DFT results

DFT (r2SCAN) predicts that Fe4LaAs2 (space group P4_2/mnm, No. 136) has a density ρ of 7.46 g/cc, an energy relative to the most stable decomposition products of 138 meV atom⁻¹, a cohesive energy of the solid of 4.47 eV/atom and a density of states at the Fermi energy of 0.41 per eV per atom.
PBE+U gives Al2Co2CdO7 (space group C2/c, No. 15) a maximum spin magnetic moment on a single atom of 3.020 Bohr magnetons.
DFT-PBE gives a neutral C interstitial (C(i)) in cubic diamond (C) (54-atom cell) a calculated widest DOS gap near the Fermi level E_F of 1.066 eV. Measurements on undoped C (diamond, Fd-3m) find a band gap of 5.48 eV (298 K).
DFT (r2SCAN) gives a neutral Ge vacancy in HfZrGeTiO8 (space group I-4) (60-atom cell, from the pure elements) a formation enthalpy of 11.4 eV.